r2SCAN gives LuIrAl2 [Cmcm] a unit cell volume (Z = 4) of 291.5 Å³ and a volume per atom of 18.22 Å³.
SevenNet-0 (machine-learned potential) predicts that monoclinic GaAl2InO6 [Cm] has a unit cell volume of 223.1 Å³ and a number of atoms in the cell of 20.
r2SCAN gives monoclinic HfInLaBaO6 [Pc] a unit cell volume of 286.2 Å³ and a number of atoms in the cell of 20.
PBEsol gives rutile-type ruthenium dioxide a unit cell volume (Z = 2) of 61.72 Å³ and a volume per atom of 10.29 Å³.
r²SCAN+rVV10 predicts that C12H12N2O8S [P-1] has a unit cell volume (Z = 2) of 648.2 Å³ and a volume per atom of 9.260 Å³.
PBEsol predicts that tetragonal K2GeCl6 [I4/m] has a unit cell volume (Z = 2) of 461.6 Å³ and a volume per atom of 25.64 Å³.
r2SCAN gives Gd3AuO6 [P-1] a unit cell volume of 141.0 Å³, a number of formula units Z of 1 and a volume per atom of 14.10 Å³.
r2SCAN gives La2Os2Zn [Immm] a unit cell volume of 225.5 Å³ and a number of formula units Z of 2.
r²SCAN+rVV10 predicts that NbAsS5 [C2/c] has a unit cell volume of 1378 Å³ and a number of formula units Z of 8.
r2SCAN predicts that tetragonal Co8Fe2WV [P-4m2] (remark: doubtful) has a unit cell volume (24 atoms) of 281.6 Å³ and a volume per atom of 11.74 Å³.
PBEsol gives trigonal Pd9Pt2Mn [P-3m1] a unit cell volume of 174.5 Å³ and a number of formula units Z of 1.
rev-vdW-DF2 gives monoclinic Pt2TiHfS8 [P2/m] a unit cell volume of 236.9 Å³, a number of atoms in the cell of 12 and a volume per atom of 19.74 Å³.
r2SCAN predicts that orthorhombic Al3PdIr2Zr2Hf [Amm2] has a unit cell volume (Z = 2) of 311.2 Å³.
r²SCAN+rVV10 predicts that monoclinic GaH2P3O10·2H2O [P2/c] has a unit cell volume (44 atoms) of 445.7 Å³.
PET-OMat-S (machine-learned potential) gives orthorhombic TiHfN [Cmmm] a unit cell volume (Z = 4) of 167.4 Å³.
r2SCAN predicts that orthorhombic Cu4MnHoP3 [Pnma] has a unit cell volume (Z = 4) of 510.1 Å³.
r2SCAN predicts that rhombohedral Al3BC [R3m] has a unit cell volume (hexagonal axes) of 182.7 Å³, a number of formula units Z of 3 and a volume per atom of 12.18 Å³.
MS0 predicts that tetragonal VScSb [I4/mmm] has a unit cell volume (12 atoms) of 232.7 Å³ and a volume per atom of 19.39 Å³.
rVV10 gives monoclinic C9H9ClO3 [P21] a unit cell volume of 436.3 Å³, a number of formula units Z of 2 and a volume per atom of 9.916 Å³.
r²SCAN+rVV10 gives trigonal Th3Ca3F16 [P321] a unit cell volume of 294.1 Å³, a number of atoms in the cell of 22 and a volume per atom of 13.37 Å³.
HSE06 gives orthorhombic ZrTh2O6 [Fmm2] a unit cell volume (Z = 4) of 483.1 Å³.
mBEEF gives tetragonal Cs2TeCl4Br2 [I4/mmm] a unit cell volume of 650.8 Å³ and a number of atoms in the cell of 18.
MACE-MPA-0 (machine-learned potential) predicts that tetragonal HgZnTe2 [P4/mmm] has a unit cell volume (4 atoms) of 108.6 Å³.
SCAN predicts that orthorhombic Si3Ge2C3 [Fmm2] has a unit cell volume (32 atoms) of 424.3 Å³.
PBEsol gives trigonal SnGe5C6 [P31m] a unit cell volume of 149.8 Å³ and a number of atoms in the cell of 12.
r²SCAN+rVV10 predicts that triclinic C15H19AgBrN3O [P-1] has a unit cell volume of 769.6 Å³ and a number of atoms in the cell of 80.
MACE-MPA-0 (machine-learned potential) predicts that Ba3HfPb2O9 [P4/mmm] has a unit cell volume (Z = 1) of 238.2 Å³.
MACE-MPA-0 (machine-learned potential) gives monoclinic MnCrO4 [P21/m] a unit cell volume (12 atoms) of 127.4 Å³ and a volume per atom of 10.62 Å³.
r²SCAN+SOC predicts that tetragonal Al3Cu4Ti [P4/mmm] has a unit cell volume (Z = 1) of 105.5 Å³.
r²SCAN+U+rVV10 predicts that orthorhombic CoNa2O3 [Cmc21] has a unit cell volume of 331.4 Å³, a number of formula units Z of 4 and a volume per atom of 13.81 Å³.
PBEsol predicts that TaRh2 [Cmcm] has a unit cell volume (Z = 4) of 177.1 Å³ and a volume per atom of 14.76 Å³.
HSE06 gives tetragonal ZnNiRhHf [I-4m2] a unit cell volume (Z = 2) of 116.1 Å³.